Task: estimate the PET-OMat-S (machine-learned potential) result for Ni2MoWGe4Si4 in C222 (on the lattice of Ti2MoWGe4Si4) (remark: doubtful: the cells may differ in a second way, such as a distortion that only some of them made, so their differences needn't come from the stated change).
Answer: lowest optical-branch frequency at the BZ center (negative for an imaginary mode) -88.73 1/cm

Task: estimate the r²SCAN with HSE06 band edges result for the point defect F_i in L-Mg2NF.
Answer: number of unpaired spins in charge state +2 1, number of unpaired spins in charge state +1 0.00, number of unpaired spins in charge state 0 1 and number of unpaired spins in charge state -1 0.00

Task: estimate the DFT-r2SCAN result for the point defect Al_Rh× in TaRh2Al in I4/mmm, no. 139 (calculated in a cell of 32 atoms).
Answer: average outward displacement of the defect's nearest neighbors 0.009 Å and largest host-atom relaxation distance 0.084 Å

Task: estimate the DFT-PBEsol result for the point defect Y_Ba× in BaYAgSSe2 in Cmcm, no. 63 (36-atom cell, μ_i = μ_i(pure element)).
Answer: defect formation energy 1.85 eV

Q: What does DFT-r2SCAN give for La3AuZn in Cmcm, no. 63?
A: The mean Bader basin volume V_Bader of La is 28.2 Å³, the mean Bader basin volume V_Bader of Au is 33.6 Å³ and the mean Bader basin volume V_Bader of Zn is 27.6 Å³.

Q: What does DFT-r2SCAN give for Y2RhIrAl in Imm2?
A: The C11 is 192 GPa, the C12 is 103 GPa, the C13 is 93.7 GPa, the C22 is 176 GPa, the C23 is 55.9 GPa and the C33 is 220 GPa.

Q: What does r²SCAN+rVV10 give for a-In-Sn-Hf-O (cation ratio In:Sn:Hf = 76:17:7) (remark: a learned potential made the glass; this method failed its lab check; its conductivities tend to be low)?
A: The Allen-Feldman thermal conductivity at 100 K is 0.435 W/(m K), the Allen-Feldman thermal conductivity at 150 K is 0.573 W/(m K), the Allen-Feldman thermal conductivity at 200 K is 0.669 W/(m K), the Allen-Feldman thermal conductivity at 250 K is 0.736 W/(m K), the Allen-Feldman thermal conductivity at 400 K is 0.839 W/(m K) and the Allen-Feldman thermal conductivity at 500 K is 0.869 W/(m K).

Task: estimate the DFT-r2SCAN result for ScMgIr2Ga2 in P-3m1.
Answer: Ga 4p orbital occupancy per atom 2.4 and occupied Ga 4p band center relative to the Fermi level -3.80 eV